Computed values

NiAs-type titanium(II) selenide, -2% (112̄0) biaxial strain | PET-MAD-S 1.6 (machine-learned potential) | strain energy: 9.492 meV atom⁻¹ | average in-plane stress (σxx + σyy)/2 (tensile > 0): -4.375 GPa
ZnNbF₆ in #225, -1.5% (001) biaxial strain | PBEsol | strain energy: 5.853 meV atom⁻¹ | average in-plane stress (σxx + σyy)/2 (tensile > 0): -3.662 GPa
Ag₂Au in #139, +1% (001) biaxial strain | EAM (force field) | strain energy: 0.960 meV atom⁻¹ | average in-plane stress (σxx + σyy)/2 (tensile > 0): 0.880 GPa
Na2Hg2CaBi2 in R-3m, +2% biaxial strain in the (0001) plane | r2SCAN (remark: doubtful) | strain energy: 4.819 meV atom⁻¹
RuIn₃ in #136, ε_[110] = +2.4%, uniaxial | r2SCAN | strain energy: 5.250 meV atom⁻¹ | longitudinal stress in uniaxial tension (+) or compression (−): 3.073 GPa
Ta3N5 in Cmcm, -1.5% uniaxial strain along [100] | r2SCAN | strain energy: 2.624 meV atom⁻¹ | longitudinal stress in uniaxial tension (+) or compression (−): -4.192 GPa
ordered Si₀.₅Ge₀.₅ in #164, -0.75% (0001) biaxial strain | GFN1-xTB (tight binding) | strain energy: 1.441 meV atom⁻¹ | average in-plane stress (σxx + σyy)/2 (tensile > 0): -1.330 GPa
AcKSe₂ in #166, -2% (0001) biaxial strain | r2SCAN | strain energy: 6.476 meV atom⁻¹ | average in-plane stress (σxx + σyy)/2 (tensile > 0): -1.522 GPa
silicon(IV) selenide in #122, +3.6% biaxial strain parallel to (001), zero out-of-plane strain | PET-OMat-S (machine-learned potential) | strain energy: 7.402 meV atom⁻¹ | average in-plane stress (σxx + σyy)/2 (tensile > 0): 1.076 GPa
Cu3Sn in P63/mmc, -2.4% biaxial strain in the (11-20) plane | PBEsol | strain energy: 8.240 meV atom⁻¹ | average in-plane stress (σxx + σyy)/2 (tensile > 0): -4.300 GPa
β-quartz silicon dioxide, ε_[0001] = +1.2%, uniaxial | non-SCC DFTB (tight binding) | strain energy: 0.577 meV atom⁻¹ | longitudinal stress in uniaxial tension (+) or compression (−): 1.200 GPa
CdHg2Zn2Se5 in I-4m2, -1% biaxial strain in the (001) plane | r²SCAN+SOC | strain energy: 0.892 meV atom⁻¹ | average in-plane stress (σxx + σyy)/2 (tensile > 0): -0.546 GPa
Si2GeSn in P3m1, -3% biaxial strain in the (10-10) plane, other dimensions held | PET-OMat-S (machine-learned potential) | strain energy: 22.72 meV atom⁻¹ | average in-plane stress (σxx + σyy)/2 (tensile > 0): -5.194 GPa
GaAl₅PAs₅ in #156, -1.2% (0001) biaxial strain | PET-OMAD-S (machine-learned potential) | strain energy: 3.193 meV atom⁻¹ | average in-plane stress (σxx + σyy)/2 (tensile > 0): -1.927 GPa
Ga5N3As2 in R3m, -2% biaxial strain in the (10-10) plane | HSE06 | strain energy: 9.024 meV atom⁻¹ | average in-plane stress (σxx + σyy)/2 (tensile > 0): -4.716 GPa
ordered In₀.₅Al₀.₅P₀.₅Sb₀.₅ in #160, ε_[11̄00] = +2.4%, uniaxial | SOGGA | strain energy: 2.988 meV atom⁻¹ | longitudinal stress in uniaxial tension (+) or compression (−): 1.671 GPa
ordered Sn₀.₆Si₀.₄ in #44, ε_[010] = -0.5%, uniaxial | HSE12s | strain energy: 0.241 meV atom⁻¹ | longitudinal stress in uniaxial tension (+) or compression (−): -0.538 GPa
Au₄H₄SeS₃ in #8, -2.4% biaxial strain parallel to (100), zero out-of-plane strain | r²SCAN+D3(BJ)-ATM | strain energy: 3.468 meV atom⁻¹ | average in-plane stress (σxx + σyy)/2 (tensile > 0): -1.325 GPa
Mg2SSe in I-42d, -1% biaxial strain in the (001) plane | PET-OMAD-S+D3(BJ) (machine-learned potential) | strain energy: 0.554 meV atom⁻¹ | average in-plane stress (σxx + σyy)/2 (tensile > 0): -0.382 GPa
layered perovskite K₂SrTa₂O₇, ε_[110] = -3%, uniaxial | PET-MAD-S 1.6 (machine-learned potential) | strain energy: 8.385 meV atom⁻¹ | longitudinal stress in uniaxial tension (+) or compression (−): -6.247 GPa
Lu6Se5 in C2/m, -1.6% biaxial strain in the (001) plane | PET-OMat-S (machine-learned potential) | strain energy: 3.704 meV atom⁻¹ | average in-plane stress (σxx + σyy)/2 (tensile > 0): -1.573 GPa
ZrSiC₂ in #156, +2.4% biaxial strain parallel to (0001), zero out-of-plane strain | PET-OMAD-S (machine-learned potential) | strain energy: 16.12 meV atom⁻¹ | average in-plane stress (σxx + σyy)/2 (tensile > 0): 7.720 GPa
Nb₂V₃Mo in #166, -3% biaxial strain parallel to (0001), zero out-of-plane strain | PET-OMAD-S (machine-learned potential) | strain energy: 33.52 meV atom⁻¹ | average in-plane stress (σxx + σyy)/2 (tensile > 0): -12.69 GPa
wurtzite zinc(II) sulfide in #186, +2% biaxial strain parallel to (101̄0), zero out-of-plane strain | vdW-DF-cx | strain energy: 8.397 meV atom⁻¹ | average in-plane stress (σxx + σyy)/2 (tensile > 0): 3.235 GPa
Sn₆SiC in #156, +0.75% (0001) biaxial strain | PET-OMat-S (machine-learned potential) | strain energy: 0.775 meV atom⁻¹ | average in-plane stress (σxx + σyy)/2 (tensile > 0): 0.574 GPa
ScZnRhO₄ in #74, +0.75% (100) biaxial strain | PBEsol | strain energy: 0.957 meV atom⁻¹ | average in-plane stress (σxx + σyy)/2 (tensile > 0): 1.828 GPa
Pt₇Ni₂ in #162, +1.6% (112̄0) biaxial strain | MEAM (force field) | strain energy: 6.791 meV atom⁻¹ | average in-plane stress (σxx + σyy)/2 (tensile > 0): 4.667 GPa
K₂TaBr₆ in #225, +1.5% biaxial strain parallel to (001), zero out-of-plane strain | PET-MAD-S 1.6 (machine-learned potential) | strain energy: 1.319 meV atom⁻¹ | average in-plane stress (σxx + σyy)/2 (tensile > 0): 0.425 GPa
ordered Ga₀.₂₅Al₀.₇₅N in #156, ε = +1.5% along [0001], all other strain components zero | PBEsol | strain energy: 2.566 meV atom⁻¹ | longitudinal stress in uniaxial tension (+) or compression (−): 5.523 GPa
PtSnSeS2 in C2/m, -1.5% biaxial strain in the (010) plane | optB88-vdW | strain energy: 1.793 meV atom⁻¹ | average in-plane stress (σxx + σyy)/2 (tensile > 0): -0.770 GPa
Ti₂PtNiSi₂ in #160, ε_[112̄0] = -1.2%, uniaxial | BLYP | strain energy: 1.398 meV atom⁻¹ | longitudinal stress in uniaxial tension (+) or compression (−): -2.139 GPa
CdHg₅Te₆ in #156, ε_[0001] = +1.6%, uniaxial | r2SCAN | strain energy: 1.458 meV atom⁻¹ | longitudinal stress in uniaxial tension (+) or compression (−): 0.834 GPa